Computed values

r²SCAN predicts that tetragonal KRu<sub>2</sub>P<sub>2</sub> [I4/mmm, No. 139] (face: (0 0 1)) has a relative area of the {001} form in the equilibrium morphology of 51 %.